{"compound": "PtCu", "space_group": "C2", "system": "-3.6% biaxial strain in the (100) plane, other dimensions held", "method": "r²SCAN", "energy relative to the unstrained cell [meV/atom]": 63.66, "mean in-plane stress, positive in tension [GPa]": -22.83}
{"compound": "Pb4SSe2Te", "space_group": "R3m", "system": "biaxial ε_∥ = +3%, (11-20) plane", "method": "GFN1-xTB (tight binding)", "energy relative to the unstrained cell [meV/atom]": 12.44, "mean in-plane stress, positive in tension [GPa]": 2.131}
{"compound": "BeCd3Te4", "space_group": "I-42m", "system": "+2.25% shear strain between [100] and [001]", "method": "r²SCAN", "energy relative to the unstrained cell [meV/atom]": 1.231, "shear stress [GPa]": 0.554}
{"compound": "Cs2AgAs", "space_group": "Cmcm", "system": "+3% biaxial strain in the (001) plane", "method": "PBEsol", "energy relative to the unstrained cell [meV/atom]": 6.056, "mean in-plane stress, positive in tension [GPa]": 0.866}
{"compound": "Ta2O5", "space_group": "Cmmm", "system": "biaxial ε_∥ = +2.4%, (010) plane", "method": "SevenNet-l3i5 (machine-learned potential)", "energy relative to the unstrained cell [meV/atom]": 23.27, "mean in-plane stress, positive in tension [GPa]": 10.60}
{"compound": "AgSeO3", "space_group": "P2_1/m", "system": "biaxial ε_∥ = +3%, (001) plane", "method": "PBEsol", "energy relative to the unstrained cell [meV/atom]": 8.269, "mean in-plane stress, positive in tension [GPa]": 3.425}
{"compound": "BaZnO2", "space_group": "Cmcm", "system": "biaxial ε_∥ = +2%, (010) plane", "method": "rigid-ion Morse (force field)", "energy relative to the unstrained cell [meV/atom]": 4.571, "mean in-plane stress, positive in tension [GPa]": 2.317}
{"compound": "Y4Hf3", "space_group": "I4/mmm", "system": "biaxial ε_∥ = +3%, (001) plane", "method": "HSE06", "energy relative to the unstrained cell [meV/atom]": 11.56, "mean in-plane stress, positive in tension [GPa]": 1.860}
{"compound": "WH", "space_group": "P6_3/mmc", "system": "biaxial ε_∥ = -1.5%, (0001) plane", "method": "MACE-MPA-0 (machine-learned potential)", "energy relative to the unstrained cell [meV/atom]": 4.820, "mean in-plane stress, positive in tension [GPa]": -5.609}
{"compound": "Sr2AuBiO6", "space_group": "C2/m", "system": "biaxial ε_∥ = +0.8%, (010) plane", "method": "MACE-MPA-0+D3(BJ) (machine-learned potential)", "energy relative to the unstrained cell [meV/atom]": 0.844, "mean in-plane stress, positive in tension [GPa]": 1.089}
{"compound": "CaBiAsO6", "space_group": "P312", "system": "biaxial ε_∥ = +0.5%, (11-20) plane", "method": "r²SCAN", "energy relative to the unstrained cell [meV/atom]": 0.340, "mean in-plane stress, positive in tension [GPa]": 0.828}
{"compound": "C6H6N2O4S", "space_group": "Cc", "system": "applied [001]–[010] shear of +1.5%", "method": "MACE-MPA-0+D3(BJ) (machine-learned potential)", "remark": "doubtful: it relaxed to a cell whose proportions differ from the given one's by over 8%", "energy relative to the unstrained cell [meV/atom]": 0.036, "shear stress [GPa]": 0.063}
{"compound": "In2ZrF6", "space_group": "C2/m", "system": "+1% axial strain in the [100] direction", "method": "PBEsol", "energy relative to the unstrained cell [meV/atom]": 0.151, "uniaxial stress, positive in tension [GPa]": 0.237}
{"compound": "LiScC", "space_group": "F-43m", "system": "+2% uniaxial strain along [111]", "method": "r²SCAN", "energy relative to the unstrained cell [meV/atom]": 1.754, "uniaxial stress, positive in tension [GPa]": 2.348}
{"compound": "In2Al3P4Sb", "space_group": "R3m", "system": "biaxial ε_∥ = +1%, (11-20) plane", "method": "r²SCAN", "energy relative to the unstrained cell [meV/atom]": 2.275, "mean in-plane stress, positive in tension [GPa]": 1.479}
{"compound": "RbSc2Cl7", "space_group": "Cmmm", "system": "-1.5% biaxial strain in the (001) plane", "method": "PET-OMat-S (machine-learned potential)", "energy relative to the unstrained cell [meV/atom]": 3.471, "mean in-plane stress, positive in tension [GPa]": -1.427}